Zr2GaN [R3m] by r²SCAN → ρ_ab (phonon-limited, 300 K) 27.84 μΩ cm, phonon-limited resistivity along the c axis at room temperature 57.30 μΩ cm, electron-phonon coupling parameter 0.474, electronic mean free path ℓ at room temperature 5.587 nm
trigonal BaMgAu2Zn2 [P-3m1], in the BaMgAu2Al2 lattice by r²SCAN → ρ_ab (phonon-limited, 300 K) 15.79 μΩ cm, electron-phonon coupling parameter 0.602, electronic mean free path ℓ at room temperature 6.012 nm
tetragonal SrCaCu2Si2 [P4mm] by r²SCAN → ρ_ab (phonon-limited, 300 K) 16.56 μΩ cm, phonon-limited resistivity along the c axis at room temperature 140.6 μΩ cm, electron-phonon coupling parameter 0.356, electronic mean free path ℓ at room temperature 7.427 nm
Zr4SnPN2 [P-6m2] by r²SCAN → ρ_ab (phonon-limited, 300 K) 18.64 μΩ cm, phonon-limited resistivity along the c axis at room temperature 64.91 μΩ cm, electron-phonon coupling parameter 0.387, electronic mean free path ℓ at room temperature 7.377 nm
rhombohedral V2CuC [R3m], in the V2RhC lattice by r²SCAN → ρ_ab (phonon-limited, 300 K) 61.48 μΩ cm, phonon-limited resistivity along the c axis at room temperature 62.78 μΩ cm, electron-phonon coupling parameter 0.915, electronic mean free path ℓ at room temperature 1.593 nm
BaCaCu2Si2 [P-3m1] by r²SCAN → ρ_ab (phonon-limited, 300 K) 16.63 μΩ cm, phonon-limited resistivity along the c axis at room temperature 75.90 μΩ cm, electron-phonon coupling parameter 0.396, electronic mean free path ℓ at room temperature 6.021 nm
tetragonal barium diazenide [I4/mmm] by PBEsol → ρ_ab (phonon-limited, 300 K) 24.32 μΩ cm, phonon-limited resistivity along the c axis at room temperature 10.82 μΩ cm, electron-phonon coupling parameter 0.470, electronic mean free path ℓ at room temperature 6.788 nm
tetragonal TiAuAl [I4mm] by r²SCAN → ρ_ab (phonon-limited, 300 K) 18.86 μΩ cm, phonon-limited resistivity along the c axis at room temperature 18.72 μΩ cm, electron-phonon coupling parameter 0.352, electronic mean free path ℓ at room temperature 8.417 nm
tetragonal TaPd [P4/nmm] by r²SCAN → ρ_ab (phonon-limited, 300 K) 12.11 μΩ cm, phonon-limited resistivity along the c axis at room temperature 25.35 μΩ cm, electron-phonon coupling parameter 0.352, electronic mean free path ℓ at room temperature 9.174 nm
In2GaTe3 [P-3m1], +2% biaxial strain in the (0001) plane by r²SCAN → ρ_ab (phonon-limited, 300 K) 43.57 μΩ cm, phonon-limited resistivity along the c axis at room temperature 44.08 μΩ cm, electron-phonon coupling parameter 0.814, electronic mean free path ℓ at room temperature 4.119 nm
tetragonal MgLaPd2Al [I-4m2] by r²SCAN → ρ_ab (phonon-limited, 300 K) 18.14 μΩ cm, phonon-limited resistivity along the c axis at room temperature 35.03 μΩ cm, electron-phonon coupling parameter 0.434, electronic mean free path ℓ at room temperature 6.461 nm
rhombohedral MgSn5 [R32] by PBEsol → ρ_ab (phonon-limited, 300 K) 25.70 μΩ cm, phonon-limited resistivity along the c axis at room temperature 31.60 μΩ cm, electron-phonon coupling parameter 1.402, electronic mean free path ℓ at room temperature 3.659 nm
tetragonal Ti3B2 [P4/mbm], in the V3B2 lattice by PBEsol → ρ_ab (phonon-limited, 300 K) 29.99 μΩ cm, phonon-limited resistivity along the c axis at room temperature 31.38 μΩ cm, electron-phonon coupling parameter 0.608, electronic mean free path ℓ at room temperature 2.828 nm